Crystal	Space group	Theory	Result
Zr2CSb	P63/mmc	r2SCAN	resistivity at 300 K (a) 25 μΩ cm; resistivity at 300 K (c) 35 μΩ cm
Sr4Ag2Mn3O8Se2	I4/mmm	r2SCAN	nearest neighbours (Mn–O) 1.88 Å; nearest neighbours (Sr–O) 2.53 Å; nearest neighbours (Ag–Ag) 2.76 Å; nearest neighbours (Ag–Se) 2.77 Å